First-principles data

According to WC, orthorhombic Na2ZnSiS2Se2 (Fmm2, No. 42) (+2.4% biaxial (010) strain at constant perpendicular cell length) has a calculated electronic band gap of 0.91 eV.
According to DFT-PBEsol, Pb5Ge2Sn3 (Imm2) has a calculated electronic band gap of 0.00 eV.
According to HSE06+D3(BJ), monoclinic C12H16HgN2S8 (C2/m, No. 12) has a calculated electronic band gap of 2.25 eV.
At the hybrid DFT (HSE06) level, monoclinic C10H3Cl6NO (P21, No. 4) shows a calculated electronic band gap of 3.94 eV.